Ga2InPAs2 (space group Imm2); GGA-PBEsol; unit-cell volume (12 atoms): 282.1 Å³
Zr2Mo3C3Sn2 (space group #156); vdW-DF-cx; volume of the unit cell (Z = 1): 179.5 Å³
Ca2HgO2I2 (space group C2/m); PBEsol+D3(BJ); unit cell volume: 310.3 Å³; number of formula units Z: 2; volume per atom: 22.16 Å³
Fe6CoPdNi2 (space group #99); GGA-PBEsol; conventional cell volume (Z = 1): 114.4 Å³
ZnNiP (space group #129); SCAN; conventional cell volume (Z = 2): 77.19 Å³; volume per atom: 12.87 Å³
IrRhPt10 (space group I4/mmm); HSEsol; volume of the unit cell (24 atoms): 349.6 Å³
SiGe (space group #194); GFN1-xTB (tight binding); unit cell volume: 74.32 Å³; number of atoms in the cell: 4
ZnCdIn4S8 (space group #216); MACE-MPA-0 (machine-learned potential); unit-cell volume (56 atoms): 1279 Å³; volume per atom: 22.85 Å³
double perovskite La2CoIrO6; r2SCAN+U; cell volume V (20 atoms): 251.6 Å³; volume per atom: 12.58 Å³
Pd2CuSn (space group #225); AM05; volume of the conventional unit cell: 242.2 Å³; number of formula units Z: 4
Bi4Te3Se3 (space group #166); PBE+D3(BJ); unit cell volume (hexagonal axes): 923.3 Å³; number of atoms in the cell: 30
SiO2 (silicon(IV) oxide) (space group #5); r²SCAN; unit-cell volume: 363.0 Å³; number of atoms in the cell: 24
Li2TaNbO6 (space group #146); DFT-LDA; volume of the conventional unit cell (hexagonal axes): 306.4 Å³; number of atoms in the cell: 30
Ba3Gd2O5(O2) (space group #12); r²SCAN; conventional cell volume (48 atoms): 884.2 Å³; volume per atom: 18.42 Å³
Ge2HfTiO6 (space group #123); GGA-PBEsol; cell volume V (10 atoms): 123.9 Å³
Ru2NiCu5 (space group P3m1); GGA-PBEsol; conventional cell volume (8 atoms): 95.47 Å³; volume per atom: 11.93 Å³
Ni4MgGe (space group P-6m2); PET-OMat-S (machine-learned potential); unit-cell volume (Z = 1): 72.70 Å³
InGa5P5Sb (space group P3m1); r2SCAN+SOC; conventional cell volume (12 atoms): 269.8 Å³; volume per atom: 22.48 Å³
Sr3GeO5 (space group #215); rigid-ion Morse (force field); unit cell volume: 156.3 Å³; number of atoms in the cell: 9
ScIrAs (space group Pnma); GGA-PBE; conventional cell volume (Z = 4): 200.5 Å³
Rb4HgP2 (space group #166); r²SCAN; volume of the conventional unit cell (hexagonal axes, 21 atoms): 844.2 Å³
NdPdGa (space group Pnma); r²SCAN; conventional cell volume: 250.4 Å³; number of formula units Z: 4
MgSc2SnN4 (space group #121); GGA-PBEsol; volume of the conventional unit cell (Z = 2): 225.9 Å³
double perovskite caesium sodium bismuth chloride; GGA-PBE; conventional cell volume: 1352 Å³; number of atoms in the cell: 40
Sc3Pd2Ga4 (space group #174); HSE; cell volume (9 atoms): 156.7 Å³
ZrIrBi (space group #216); PET-OMAD-S (machine-learned potential); unit cell volume (Z = 4): 263.0 Å³
Ta2Fe3Co (space group #194); GGA-PBEsol; volume of the conventional unit cell: 148.3 Å³; number of atoms in the cell: 12
Ba2Cd4P2SbAs (space group I4mm); SevenNet-l3i5 (machine-learned potential); conventional cell volume: 645.7 Å³; number of formula units Z: 2
Rb3Na3As2 (space group #166); r2SCAN+SOC; unit-cell volume (hexagonal axes): 899.9 Å³; number of formula units Z: 3
Al2PAs (space group #160); r²SCAN; volume of the unit cell (hexagonal axes): 259.7 Å³; number of formula units Z: 3
Cd2As3I (space group #15); r2SCAN+rVV10; cell volume V: 638.6 Å³; number of atoms in the cell: 24
In2Ga3P4Sb (space group R3m); PBE0; volume of the conventional unit cell (hexagonal axes): 722.2 Å³; number of formula units Z: 3